Computed values

Crystal, Space group, Theory, c44 [GPa], Isotropic Poisson ratio (VRH), Longitudinal wave velocity of the polycrystalline aggregate [km s⁻¹], v_t (polycrystal) [km s⁻¹], Debye temperature from elastic wave velocities [K]
AlTiN2, I-42d, PET-OMAD-S (machine-learned potential), 109.4, 0.325, 8.844, 4.506, 671.1